MnAg (Pm3̄m, No. 221); RPBE (remark: not the ground state); unit cell volume (Z = 1): 34.95 Å³; volume per atom: 17.47 Å³
Zn2CdHgS3Se (Amm2); ωB97X; unit cell volume: 374.9 Å³; number of formula units Z: 2
BaAg2Sn2 (I4/mmm); DFT-r2SCAN; unit cell volume: 270.3 Å³; number of formula units Z: 2
Sc6Co4NiPd (I4/mmm); r²SCAN+rVV10; unit cell volume: 379.1 Å³; number of atoms in the cell: 24; volume per atom: 15.80 Å³
Y₂RuIr₃Ge₄ (P4̄m2, No. 115); DFT-r2SCAN; unit cell volume (Z = 1): 177.4 Å³
Ca₆Sn₂O (P3̄m1, No. 164); MACE-MPA-0 (machine-learned potential); unit cell volume (Z = 1): 239.8 Å³; volume per atom: 26.65 Å³
Cs₂BiGaBr₆ (I4/m, No. 87); r²SCAN+rVV10; unit cell volume: 742.8 Å³; number of formula units Z: 2
GaAlBAs3 (Imm2); PET-OMAD-S (machine-learned potential); unit cell volume (Z = 2): 233.9 Å³; volume per atom: 19.49 Å³
brannerite-type CdV₂O₆; DFT-PBEsol; unit cell volume (18 atoms): 212.2 Å³; volume per atom: 11.79 Å³
Sn₅C₄Ge (R3m, No. 160); PET-MAD-S 1.6 (machine-learned potential); unit cell volume (hexagonal axes, 30 atoms): 541.5 Å³
BaCuSbTe₃ (P2₁/m, No. 11); SG4; unit cell volume (Z = 2): 374.1 Å³
CaFeO₃ (Im3̄, No. 204); DFT-PBEsol; unit cell volume: 407.2 Å³; number of formula units Z: 8